When holes in CsSrF3 [Pm-3m] is calculated with r²SCAN + SOC, the Seebeck coefficient at 600 K (doping 1e+18 per cm³) is 898 μV/K, the Seebeck coefficient at 600 K (doping 1e+19 per cm³) is 700 μV/K, the Seebeck coefficient at 600 K (doping 1e+20 per cm³) is 501 μV/K and the Seebeck coefficient at 600 K (doping 1e+21 per cm³) is 303 μV/K.
We ran HSE06 + SOC on holes in silver thiophosphate (Ag3PS4) [P-43n] and found that its Seebeck coefficient at 600 K (doping 1e+18 per cm³) is 709 μV/K, its Seebeck coefficient at 600 K (doping 1e+19 per cm³) is 511 μV/K, its Seebeck coefficient at 600 K (doping 1e+20 per cm³) is 315 μV/K and its Seebeck coefficient at 600 K (doping 1e+21 per cm³) is 134 μV/K.
When holes in lutetium oxyiodide (LuOI) [P4/nmm] is calculated with r²SCAN + SOC, the Seebeck coefficient at 600 K (doping 1e+18 per cm³) is 749 μV/K, the Seebeck coefficient at 600 K (doping 1e+19 per cm³) is 551 μV/K, the Seebeck coefficient at 600 K (doping 1e+20 per cm³) is 356 μV/K and the Seebeck coefficient at 600 K (doping 1e+21 per cm³) is 168 μV/K.
When holes in Be2P4SiSn [I-4] is calculated with r²SCAN + SOC, the Seebeck coefficient at 600 K (doping 1e+18 per cm³) is 578 μV/K, the Seebeck coefficient at 600 K (doping 1e+19 per cm³) is 382 μV/K, the Seebeck coefficient at 600 K (doping 1e+20 per cm³) is 203 μV/K and the Seebeck coefficient at 600 K (doping 1e+21 per cm³) is 85 μV/K.
We ran HSE06 + SOC on holes in ammonium dihydrogen arsenate (NH6AsO4) [I-42d] (remark: The holes are so heavy that they may hop rather than move in bands, which the calculation assumes) and found that its Seebeck coefficient at 600 K (doping 1e+18 per cm³) is 848 μV/K, its Seebeck coefficient at 600 K (doping 1e+19 per cm³) is 650 μV/K, its Seebeck coefficient at 600 K (doping 1e+20 per cm³) is 451 μV/K and its Seebeck coefficient at 600 K (doping 1e+21 per cm³) is 252 μV/K.
We ran HSE06 + SOC on electrons in LuMoO4Cl [P-1] and found that its Seebeck coefficient at 600 K (doping 1e+18 per cm³) is -664 μV/K, its Seebeck coefficient at 600 K (doping 1e+19 per cm³) is -466 μV/K, its Seebeck coefficient at 600 K (doping 1e+20 per cm³) is -272 μV/K and its Seebeck coefficient at 600 K (doping 1e+21 per cm³) is -109 μV/K.
We ran HSE06 + SOC on electrons in Cu2Te4W [I-42m] and found that its Seebeck coefficient at 600 K (doping 1e+18 per cm³) is -689 μV/K, its Seebeck coefficient at 600 K (doping 1e+19 per cm³) is -493 μV/K, its Seebeck coefficient at 600 K (doping 1e+20 per cm³) is -309 μV/K and its Seebeck coefficient at 600 K (doping 1e+21 per cm³) is -170 μV/K.
We ran r²SCAN + SOC on electrons in HfO3Sn [R-3] and found that its Seebeck coefficient at 600 K (doping 1e+18 per cm³) is -735 μV/K, its Seebeck coefficient at 600 K (doping 1e+19 per cm³) is -536 μV/K, its Seebeck coefficient at 600 K (doping 1e+20 per cm³) is -338 μV/K and its Seebeck coefficient at 600 K (doping 1e+21 per cm³) is -140 μV/K.
We ran r²SCAN + SOC on holes in monoclinic Cu2SiS3 [Cc] and found that its Seebeck coefficient at 600 K (doping 1e+18 per cm³) is 736 μV/K, its Seebeck coefficient at 600 K (doping 1e+19 per cm³) is 538 μV/K, its Seebeck coefficient at 600 K (doping 1e+20 per cm³) is 342 μV/K and its Seebeck coefficient at 600 K (doping 1e+21 per cm³) is 160 μV/K.
When electrons in B1 zinc oxide is calculated with HSE06 + SOC, the Seebeck coefficient at 600 K (doping 1e+18 per cm³) is -395 μV/K, the Seebeck coefficient at 600 K (doping 1e+19 per cm³) is -205 μV/K and the Seebeck coefficient at 600 K (doping 1e+20 per cm³) is -65 μV/K.
We ran HSE06 + SOC on electrons in strontium yttrium oxide (SrY2O4) [Cmcm] and found that its Seebeck coefficient at 600 K (doping 1e+18 per cm³) is -549 μV/K, its Seebeck coefficient at 600 K (doping 1e+19 per cm³) is -352 μV/K, its Seebeck coefficient at 600 K (doping 1e+20 per cm³) is -167 μV/K and its Seebeck coefficient at 600 K (doping 1e+21 per cm³) is -48 μV/K.
We ran r²SCAN + SOC on electrons in BBa3O3P [P63/mmc] and found that its Seebeck coefficient at 600 K (doping 1e+18 per cm³) is -659 μV/K, its Seebeck coefficient at 600 K (doping 1e+19 per cm³) is -462 μV/K, its Seebeck coefficient at 600 K (doping 1e+20 per cm³) is -269 μV/K and its Seebeck coefficient at 600 K (doping 1e+21 per cm³) is -109 μV/K.
We ran HSE06 + SOC on electrons in BaAgNbS4 [P21/m] and found that its Seebeck coefficient at 600 K (doping 1e+18 per cm³) is -788 μV/K, its Seebeck coefficient at 600 K (doping 1e+19 per cm³) is -590 μV/K, its Seebeck coefficient at 600 K (doping 1e+20 per cm³) is -392 μV/K and its Seebeck coefficient at 600 K (doping 1e+21 per cm³) is -195 μV/K.
We ran r²SCAN + SOC on electrons in ZrTi2Ni2Pd2As4 [Pm] (remark: The undoped crystal's own electrons and holes change the coefficient by 10 μV/K or more up to 10²¹ per cm³ at 300 K, up to 10²¹ at 600 K and up to 10²¹ at 900 K, and the second set's often at heavier doping and lower temperature too. Those values hang on the overlap, and on giving electrons and holes the same relaxation time. r2SCAN can close a real gap) and found that its Seebeck coefficient at 600 K (doping 1e+18 per cm³) is -8 μV/K, its Seebeck coefficient at 600 K (doping 1e+19 per cm³) is -9 μV/K, its Seebeck coefficient at 600 K (doping 1e+20 per cm³) is -15 μV/K and its Seebeck coefficient at 600 K (doping 1e+21 per cm³) is -53 μV/K.
We ran HSE06 + SOC on electrons in As2BaO11Ta2 [R-3m] and found that its Seebeck coefficient at 600 K (doping 1e+18 per cm³) is -575 μV/K, its Seebeck coefficient at 600 K (doping 1e+19 per cm³) is -377 μV/K, its Seebeck coefficient at 600 K (doping 1e+20 per cm³) is -183 μV/K and its Seebeck coefficient at 600 K (doping 1e+21 per cm³) is -94 μV/K.
We ran HSE06 + SOC on holes in CuIn4SbS8 [R3m] and found that its Seebeck coefficient at 600 K (doping 1e+18 per cm³) is -112 μV/K, its Seebeck coefficient at 600 K (doping 1e+19 per cm³) is 360 μV/K, its Seebeck coefficient at 600 K (doping 1e+20 per cm³) is 309 μV/K and its Seebeck coefficient at 600 K (doping 1e+21 per cm³) is 106 μV/K.
When holes in Bi10O24Se3 [C2] is calculated with r²SCAN + SOC (remark: The holes are so heavy that they may hop rather than move in bands, which the calculation assumes), the Seebeck coefficient at 600 K (doping 1e+18 per cm³) is 767 μV/K, the Seebeck coefficient at 600 K (doping 1e+19 per cm³) is 569 μV/K, the Seebeck coefficient at 600 K (doping 1e+20 per cm³) is 370 μV/K and the Seebeck coefficient at 600 K (doping 1e+21 per cm³) is 173 μV/K.
We ran HSE06 + SOC on electrons in Ag2CdS3SiTe [Cm] and found that its Seebeck coefficient at 600 K (doping 1e+18 per cm³) is -380 μV/K, its Seebeck coefficient at 600 K (doping 1e+19 per cm³) is -192 μV/K and its Seebeck coefficient at 600 K (doping 1e+20 per cm³) is -63 μV/K.
We ran r²SCAN + SOC on holes in ordered Sb2Se1.5S1.5 [P21/m] (remark: The undoped crystal's own electrons and holes change the coefficient by 10 μV/K or more up to 10¹⁸ per cm³ at 900 K, and the second set's often at heavier doping and lower temperature too. Those values hang on the gap, and on giving electrons and holes the same relaxation time. r2SCAN usually makes a gap too narrow. HSE06 gives these bands a gap of 1.47 eV) and found that its Seebeck coefficient at 600 K (doping 1e+18 per cm³) is 663 μV/K, its Seebeck coefficient at 600 K (doping 1e+19 per cm³) is 465 μV/K, its Seebeck coefficient at 600 K (doping 1e+20 per cm³) is 272 μV/K and its Seebeck coefficient at 600 K (doping 1e+21 per cm³) is 115 μV/K.
When electrons in AlCaF6Na [P321] is calculated with HSE06 + SOC, the Seebeck coefficient at 600 K (doping 1e+18 per cm³) is -513 μV/K, the Seebeck coefficient at 600 K (doping 1e+19 per cm³) is -317 μV/K and the Seebeck coefficient at 600 K (doping 1e+20 per cm³) is -139 μV/K.
When electrons in BiO3Sr [R3] is calculated with HSE06 + SOC, the Seebeck coefficient at 600 K (doping 1e+18 per cm³) is -784 μV/K, the Seebeck coefficient at 600 K (doping 1e+19 per cm³) is -585 μV/K, the Seebeck coefficient at 600 K (doping 1e+20 per cm³) is -387 μV/K and the Seebeck coefficient at 600 K (doping 1e+21 per cm³) is -186 μV/K.
We ran HSE06 + SOC on holes in BaSi2O5 [Pnma] (remark: The holes are so heavy that they may hop rather than move in bands, which the calculation assumes) and found that its Seebeck coefficient at 600 K (doping 1e+18 per cm³) is 828 μV/K, its Seebeck coefficient at 600 K (doping 1e+19 per cm³) is 629 μV/K, its Seebeck coefficient at 600 K (doping 1e+20 per cm³) is 431 μV/K and its Seebeck coefficient at 600 K (doping 1e+21 per cm³) is 236 μV/K.
We ran HSE06 + SOC on holes in terlinguaite (ClHg2O) and found that its Seebeck coefficient at 600 K (doping 1e+18 per cm³) is 690 μV/K, its Seebeck coefficient at 600 K (doping 1e+19 per cm³) is 492 μV/K, its Seebeck coefficient at 600 K (doping 1e+20 per cm³) is 298 μV/K and its Seebeck coefficient at 600 K (doping 1e+21 per cm³) is 120 μV/K.
We ran HSE06 + SOC on electrons in O6SnSr2Ti [C2/m] and found that its Seebeck coefficient at 600 K (doping 1e+18 per cm³) is -583 μV/K, its Seebeck coefficient at 600 K (doping 1e+19 per cm³) is -388 μV/K, its Seebeck coefficient at 600 K (doping 1e+20 per cm³) is -221 μV/K and its Seebeck coefficient at 600 K (doping 1e+21 per cm³) is -155 μV/K.
We ran r²SCAN + SOC on holes in scheelite-type scandium vanadate and found that its Seebeck coefficient at 600 K (doping 1e+18 per cm³) is 811 μV/K, its Seebeck coefficient at 600 K (doping 1e+19 per cm³) is 612 μV/K, its Seebeck coefficient at 600 K (doping 1e+20 per cm³) is 414 μV/K and its Seebeck coefficient at 600 K (doping 1e+21 per cm³) is 220 μV/K.
When electrons in AgBO2 [C2/c] is calculated with r²SCAN + SOC, the Seebeck coefficient at 600 K (doping 1e+18 per cm³) is -564 μV/K, the Seebeck coefficient at 600 K (doping 1e+19 per cm³) is -366 μV/K, the Seebeck coefficient at 600 K (doping 1e+20 per cm³) is -181 μV/K and the Seebeck coefficient at 600 K (doping 1e+21 per cm³) is -56 μV/K.
When holes in Bi3LaS6 [P21/m] is calculated with r²SCAN + SOC (remark: The undoped crystal's own electrons and holes change the coefficient by 10 μV/K or more up to 10¹⁸ per cm³ at 900 K, and the second set's often at heavier doping and lower temperature too. Those values hang on the gap, and on giving electrons and holes the same relaxation time. r2SCAN usually makes a gap too narrow. HSE06 gives these bands a gap of 1.32 eV), the Seebeck coefficient at 600 K (doping 1e+18 per cm³) is 671 μV/K, the Seebeck coefficient at 600 K (doping 1e+19 per cm³) is 474 μV/K, the Seebeck coefficient at 600 K (doping 1e+20 per cm³) is 280 μV/K and the Seebeck coefficient at 600 K (doping 1e+21 per cm³) is 100 μV/K.
We ran HSE06 + SOC on electrons in N2Sr2Zn [I4/mmm] and found that its Seebeck coefficient at 600 K (doping 1e+18 per cm³) is -511 μV/K, its Seebeck coefficient at 600 K (doping 1e+19 per cm³) is -320 μV/K, its Seebeck coefficient at 600 K (doping 1e+20 per cm³) is -184 μV/K and its Seebeck coefficient at 600 K (doping 1e+21 per cm³) is -135 μV/K.
We ran HSE06 + SOC on holes in SrCl2·6H2O [P321] and found that its Seebeck coefficient at 600 K (doping 1e+18 per cm³) is 764 μV/K, its Seebeck coefficient at 600 K (doping 1e+19 per cm³) is 565 μV/K, its Seebeck coefficient at 600 K (doping 1e+20 per cm³) is 367 μV/K and its Seebeck coefficient at 600 K (doping 1e+21 per cm³) is 171 μV/K.
We ran HSE06 + SOC on electrons in AlGaInSb3 [Imm2] and found that its Seebeck coefficient at 600 K (doping 1e+18 per cm³) is -355 μV/K, its Seebeck coefficient at 600 K (doping 1e+19 per cm³) is -238 μV/K and its Seebeck coefficient at 600 K (doping 1e+20 per cm³) is -149 μV/K.
We ran HSE06 + SOC on holes in magnesium tin nitride (MgSnN2) [I-42d] and found that its Seebeck coefficient at 600 K (doping 1e+18 per cm³) is 762 μV/K, its Seebeck coefficient at 600 K (doping 1e+19 per cm³) is 564 μV/K, its Seebeck coefficient at 600 K (doping 1e+20 per cm³) is 367 μV/K and its Seebeck coefficient at 600 K (doping 1e+21 per cm³) is 179 μV/K.
We ran r²SCAN + SOC on holes in Cl4Cs6O [R-3c] (remark: The holes are so heavy that they may hop rather than move in bands, which the calculation assumes) and found that its Seebeck coefficient at 600 K (doping 1e+18 per cm³) is 817 μV/K, its Seebeck coefficient at 600 K (doping 1e+19 per cm³) is 618 μV/K, its Seebeck coefficient at 600 K (doping 1e+20 per cm³) is 419 μV/K and its Seebeck coefficient at 600 K (doping 1e+21 per cm³) is 216 μV/K.